We ran r2SCAN+D3(BJ) on gallium substituting for zirconium in Hf2Zr2VS10 (C2/m) (1 in 4) and found that its a-axis length is 22.02 angstrom, its lattice constant b is 3.590 angstrom, its unit-cell edge length c is 8.566 angstrom, its average bond length at the dopant site (6 nearest neighbors) is 2.634 angstrom and its per-atom volume change ΔV/V0 is 0.784 %.
We ran r2SCAN on K2PtC2 (P-3m1) and found that its ΔE(VB1–VB2) is 0.00 eV.
When Ba3Lu2O5S (P4/mmm) is calculated with HSE06, the calculated direct band gap is 3.94 eV and the calculated band gap in the presence of spin-orbit coupling is 3.90 eV.
When RuRh3 (Pm-3m) is calculated with r2SCAN, the reflectivity (450 nm) is 78 %, the reflectivity (550 nm) is 81 %, the reflectivity (633 nm) is 81 % and the reflectivity (650 nm) is 81 %.
When a CaPd2Zn2(100) slab (I4/mmm) (6.1 Å film) is calculated with r2SCAN+D3(BJ)-ATM, the workfunction is 3.85 eV.
We ran r2SCAN on Hf2CuAl (P4/mmm) and found that its imaginary dielectric function ε2 (interband only) at 3 eV is 13 and its imaginary dielectric function ε2 (interband only) at 5 eV is 8.0.
When Ru7Al (Fm-3m) is calculated with SevenNet-0 (machine-learned potential), the formation enthalpy is -0.08 eV per atom.
When 70HfO2–30SiO2 glass (mol%) is calculated with r2SCAN+rVV10 (remark: a learned potential made the glass), the average Z*(Hf) is 4.83 e, the average Z*(O) is -2.22 e and the average Z*(Si) is 3.54 e.
When La2NbO5 (Pnma) is calculated with r2SCAN, the μ_Nb is 0.28 μB.
We ran LAK on InAl4As4Sb (R3m) (on the lattice of InAl4P4Sb) and found that its calculated energy band gap is 1.13 eV.
We ran G0W0@r2SCAN, before the exciton on In4Te3S (P63mc) and found that its calculated Eg (G0W0, no excitonic correction) is 0.96 eV.
We ran r2SCAN+rVV10 on Sr2AgTe3 (Cmcm) and found that its Ag-site Vzz is 1.99 ×10²¹ V/m² and its Ag quadrupolar asymmetry parameter ηQ is 0.52.